At the r2SCAN+rVV10 level, monoclinic K2UPuS4 (No. 10) shows a nearest-neighbour bond length d(U–S) of 2.80 angstrom, a nearest-neighbour bond length d(Pu–S) of 2.83 angstrom and a nearest-neighbour bond length d(K–S) of 3.18 angstrom. At the r2SCAN+U level, hexagonal K2Mn3V2O8(CO3) (No. 176) shows a ΔE_f of -2.25 eV atom⁻¹.